Calculations on Tl2CdBr3Cl (Immm) with r²SCAN+rVV10 shifted to the HSE06 gap yield a direct absorption edge (α = 1 μm⁻¹) of 3.49 eV, a calculated energy difference ΔE (absorption onset minus band gap) of 0.32 eV, a direct absorption edge (α = 10 μm⁻¹) of 4.43 eV, a direct-transition absorption coefficient α(589 nm) of 0.00 per μm and a photovoltaic efficiency limit of a 0.5 μm film from direct optical transitions of 1.1 %. Calculations on NiRuS4 (P21/c) with r²SCAN shifted to the HSE06 gap yield a calculated energy difference ΔE (absorption onset minus band gap) of 0.44 eV, a direct absorption edge (α = 10 μm⁻¹) of 2.38 eV, a direct-transition absorption coefficient α(589 nm) of 1.3 per μm and a photovoltaic efficiency limit of a 0.5 μm film from direct optical transitions of 18.7 %. Calculations on K2MnSi4O10 (P-1) with HSE yield a largest sphere-integrated Mn moment magnitude of 4.14 Bohr magnetons. Calculations on MgRh2B (Pmma) with r²SCAN yield a minimum rhodium–boron bond distance d_min of 2.06 Å and a minimum magnesium–rhodium bond distance d_min of 2.74 Å. With r²SCAN+rVV10, we obtain for Bi2MgSe4 (Fd-3m) an avg. Bader vol. (Bi) of 23.2 Å3, an avg. Bader vol. (Mg) of 7.3 Å3 and an avg. Bader vol. (Se) of 37.9 Å3. With r²SCAN, we obtain for La6ScZn5 (Cmmm) an avg. Bader vol. (La) of 26.7 Å3, an avg. Bader vol. (Sc) of 21.9 Å3 and an avg. Bader vol. (Zn) of 28.4 Å3. Calculations on Sr2MnMoO6 (P1) with r²SCAN+U yield an E above hull of 23 meV/atom and a ρ of 5.67 g/cc. In the lab, Sr2MnMoO6 ((NH4)3FeF6 type, Fm-3m) shows a density of 5.516 g/cm³ (X-ray density). Calculations on AlInPBi (Pmm2) with r²SCAN yield a lowest zone-center optical phonon frequency (negative if imaginary) of 56.23 cm⁻¹. Calculations on SrMnP2O7 (P21/c) with r²SCAN+U yield an average phonon frequency of the Sr atoms of 130 cm⁻¹, an average phonon frequency of the Mn atoms of 191 cm⁻¹, an average phonon frequency of the P atoms of 642 cm⁻¹ and an average phonon frequency of the O atoms of 509 cm⁻¹. With r²SCAN, we obtain for U5Mo10B24 (Pmmn) a (ρλ)_max (worst transport axis) of 110 ×10⁻¹⁶ Ω m². Calculations on TiSTe (P3m1) with DFT-LDA yield an electronic DOS in a window of about ±0.2 eV centered on the Fermi energy of 0.466 states/eV per atom. Calculations on KErIn2I6 (R3) with HSE (remark: 4f levels left out) yield a calculated band gap of 3.38 eV. With r²SCAN, we obtain for Rh2IrInB (P4/mmm) a shear modulus μ of 102 GPa, a Young modulus of 266 GPa, a negative ratio of transverse to axial strain of 0.31, a ρ of 12.4 g/cc, a bulk modulus B of 227 GPa and a universal anisotropy index (5G_V/GR + KV/KR − 6) of 0.59. Calculations on As at the Si position (As_{Si}) in pyrophyllite dehydroxylate (Al2Si4O11) with r²SCAN+rVV10, against HSE06's band edges yield an acceptor level position above Ev of 3.39 eV and an energy separation between the deepest defect level and the nearest band edge of 2.72 eV. Calculations on Rb2MnU2S6 (C2/m) with r²SCAN+rVV10 yield an electric field gradient Vzz at Rb of -6.36 ×10²¹ V/m², an EFG asymmetry parameter η at the Rb site of 0.08, an unsigned quadrupole coupling constant (QCC) of Rb of 20.5 MHz, a highest Rb NQR frequency of 10.3 MHz, an electric field gradient Vzz at Mn of 1.60 ×10²¹ V/m² and an EFG asymmetry parameter η at the Mn site of 0.94. Calculations on Zn3BeS4 (R3m) with r²SCAN yield an ε_inf of 5.30, a vibrational part of the static dielectric constant of 3.06, a refractive index of 2.30, a double refraction of 0.015, a reflectivity below the band gap of 0.156 and an electronic contribution to the polarizability of 20.6 Å³ per formula unit. Calculations on Bi4GeSe7 (P-3m1) with r²SCAN with spin–orbit coupling (remark: The undoped crystal's own electrons and holes change the coefficient by 10 μV/K or more up to 10¹⁸ per cm³ at 300 K, up to 10¹⁹ at 600 K and up to 10²⁰ at 900 K, and the second set's often at heavier doping and lower temperature too. Those values, of which some even have their sign reversed, hang on the gap, and on giving electrons and holes the same relaxation time. r2SCAN usually makes a gap too narrow. HSE06 gives these bands a gap of 0.23 eV) yield an intrinsic Seebeck coefficient at 300 K of -74 uV/K. Calculations on K4Pb9 (P21/m) with r²SCAN yield a VB1–VB2 splitting of 0.24 eV. With r²SCAN+U, we obtain for Co2O(PO4) (I41/amd) an average spin splitting in the highest 1 eV of occupied states of 0.049 eV, a splitting between spin-up and spin-down bands averaged over the bottom 1 eV of empty states of 0.079 eV, a maximal spin polarization P of the charge current of 30 % and an E(best non-AM order) − E(best AM order) of 14 meV per magnetic atom. With r²SCAN+U, we obtain for a random mixed crystal of Fe1.75In0.25O3 (R-3c) a ΔH_mix of 21.8 meV/atom, a mixing enthalpy interaction parameter of 0.498 eV per shared site, a ρ of 5.53 g/cc and a V/V_Vegard − 1 of 0.3 %. Calculations on a random mixed crystal of GaP0.893As0.107 (P63mc) with HSE yield a calculated band gap including spin-orbit coupling of 2.04 eV. Calculations on the Pnma NiGe (101)/I4/mmm Sr4P2O (110) interface with r²SCAN+rVV10 (remark: this method failed a lab check: work of separation) yield a work of separation of 1.10 J m⁻². With r²SCAN+U, we obtain for rhombohedral perovskite PrNiO3 a local magnetic moment on Ni excluding 4f moments of 1.18 Bohr magnetons and a local magnetic moment on O excluding 4f moments of -0.08 Bohr magnetons. With r²SCAN with HSE06 band edges, we obtain for C on N's site in Zn3WN4 (Pmn21) (site 4b at 0.24 0.67 0.62) (remark: further charges may be stable) an emission bandwidth at 300 K for electron capture by a center of charge 0 of 0.38 eV. Calculations on Ta4V5Cr3 (P-6m2) with r²SCAN yield a ρ of 10.85 g/cc, a formation energy with respect to competing phases of 42 meV/atom, an energy of cohesion of 5.55 eV per atom and a total DOS at the Fermi energy of 0.50 per eV per atom. With r²SCAN, we obtain for Tl2Cu3RuF12 (C2/m) a total magnetic moment per atom of 0.17 Bohr magnetons per atom. With r²SCAN, we obtain for La2RhPdAs2O2 (P-4m2) an avg. Bader vol. (La) of 19.8 Å3, an avg. Bader vol. (Rh) of 18.9 Å3, an avg. Bader vol. (Pd) of 18.4 Å3, an avg. Bader vol. (As) of 22.2 Å3 and an avg. Bader vol. (O) of 13.7 Å3. Calculations on Ag6Zn6In (P6/mmm) with r²SCAN yield an unscreened plasma frequency of 5.89 eV, a vF,rms of 10.2 ×10⁵ m/s, an interconnect figure of merit ρλ of 15.3 ×10⁻¹⁶ Ω m², a plasma frequency along the direction where it is lowest of 5.65 eV, a maximum Drude plasma frequency of 6.34 eV and a ρ0λ along the best axis of 13.8 ×10⁻¹⁶ Ω m². With r²SCAN, we obtain for BaReO4 (I41/a) a basal-plane hole effective mass of 21 m₀ and a mh* (∥ c) of 10 m₀. With r²SCAN, we obtain for Sr3Zn4Ge4 (Immm) an unscreened Drude plasma energy of 3.05 eV, a minimum unscreened ħω_p over polarizations of 1.20 eV, a lowest plasmon frequency of 12.62 eV, a solar absorptance αs (opaque) of 54 %, a T_vis of a 10 nm film of 23 % and a hyperbolic bandwidth of 0.27 eV. With r²SCAN+rVV10, we obtain for C10H10FeN4O10 (P-1) a Fe 3d electron count per atom (filled states) of 6.2, an occupied Fe 3d band centre relative to the VBM of -2.91 eV, a C 2p electron count per atom (filled states) of 1.8, an occupied C 2p band centre relative to the VBM of -7.39 eV, an O 2p electron count per atom (filled states) of 4.5 and an occupied O 2p band centre relative to the VBM of -6.08 eV. Calculations on amorphous Si95Sr5 oxynitride with 13% N with HSE (remark: a learned potential made the glass) yield a calculated E_gap (incl. tail states) of 4.739 eV.